{"formula": "Ga12PoS11", "sg": "P3m1", "xc": "HSE06+D3", "crystallographic density Dx [g cm⁻³]": 4.49, "ΔE vs. competing phases [meV per atom]": 39}
{"formula": "CuPdZrHf", "sg": "Amm2", "xc": "r²SCAN", "crystallographic density Dx [g cm⁻³]": 10.1}
{"formula": "Sn0.5In0.29Mg0.21O1.645 glass", "xc": "r²SCAN+rVV10", "remark": "a learned potential made the glass", "dens. [g cm⁻³]": 6.160, "Young modulus [GPa]": 130.163, "⟨CN_cation⟩": 5.671, "mean bond length ⟨d⟩ [angstrom]": 2.095, "ΔEf [eV per atom]": -1.961}
{"formula": "2H-molybdenum ditelluride", "sg": "P6_3/mmc", "measured": "density = 7.7 g/cm³", "xc": "optB86b-vdW", "crystallographic density Dx [g cm⁻³]": 7.67, "ΔE vs. competing phases [meV per atom]": -78}
{"formula": "ZnCu2SiTe2S2", "sg": "C2", "xc": "r²SCAN", "crystallographic density Dx [g cm⁻³]": 5.13, "ΔE vs. competing phases [meV per atom]": 54, "cohesive energy [eV per atom]": 3.45}
{"formula": "Cu3SiO4", "sg": "I-42m", "xc": "r²SCAN+U", "crystallographic density Dx [g cm⁻³]": 5.30, "ΔE vs. competing phases [meV per atom]": 104}
{"formula": "MoZrPdSe6", "sg": "P3m1", "xc": "r²SCAN+rVV10", "crystallographic density Dx [g cm⁻³]": 6.334, "mean nearest-neighbour (NN) spacing [angstrom]": 2.580, "lattice parameter along the a axis [angstrom]": 3.623, "c lattice constant [angstrom]": 17.70, "mean distance between the palladium site and the 6 closest atoms [angstrom]": 2.492}
{"formula": "ZnNi3Sc3", "sg": "Cmcm", "xc": "r²SCAN", "crystallographic density Dx [g cm⁻³]": 5.61, "ΔE vs. competing phases [meV per atom]": 23, "cohesive energy [eV per atom]": 4.38, "Fermi-level density of states [per eV per atom]": 0.56}